[GGA-PBEsol] ZnHgCdTe3 in Cm, no. 8: unit cell volume = 385.0 Å³, number of formula units Z = 2
[GGA-PBE] hexagonal SnNi3: unit cell volume (Z = 2) = 104.1 Å³
[r²SCAN] CuLiBr2 in I-42d, no. 122: unit cell volume = 379.5 Å³, number of atoms in the cell = 16, volume per atom = 23.72 Å³
[HSE] TiV2SiC4 in P3m1, no. 156: conventional cell volume (8 atoms) = 90.73 Å³
[MACE-MPA-0 (machine-learned potential)] ordered In0.5Ga0.5As0.5Sb0.5 in R3m, no. 160: cell volume (hexagonal axes) = 362.1 Å³, number of atoms in the cell = 12
[PET-OMAD-S (machine-learned potential)] AlGaIrCa in C2/m, no. 12: unit cell volume = 306.0 Å³, number of formula units Z = 4
[r²SCAN] GaNi in P2_13, no. 198: conventional cell volume (8 atoms) = 97.84 Å³
[PET-OMat-S (machine-learned potential)] ordered Mg0.5Zn0.5PbAs2 in I-4, no. 82: unit cell volume = 463.1 Å³, number of atoms in the cell = 16
[r2SCAN+rVV10] VBi2O5 in I4mm, no. 107: unit-cell volume (16 atoms) = 220.8 Å³, volume per atom = 13.80 Å³
[GGA-PBE] Ni2CuGe2 in Pmma, no. 51: unit cell volume = 133.4 Å³, number of formula units Z = 2, volume per atom = 13.34 Å³
[r2SCAN+rVV10] Na4BaP2 in R-3m: unit cell volume (hexagonal axes) = 524.6 Å³, number of atoms in the cell = 21
[r²SCAN] ordered Ge0.75Si0.25 in P-4m2, no. 115: volume of the unit cell = 88.16 Å³, number of atoms in the cell = 4, volume per atom = 22.04 Å³
[PET-OMat-S (machine-learned potential)] Al3Ag2 in P-3m1, no. 164: cell volume = 91.44 Å³, number of formula units Z = 1, volume per atom = 18.29 Å³
[r²SCAN] Zr4Nb4SnGe3 in Amm2: cell volume V = 463.4 Å³, number of formula units Z = 2
[OFR2] BeGeAs2 in I-42d, no. 122: conventional cell volume (Z = 4) = 314.8 Å³
[GGA-PBEsol] AlGaInAs3 in Imm2, no. 44: cell volume (Z = 2) = 295.0 Å³, volume per atom = 24.58 Å³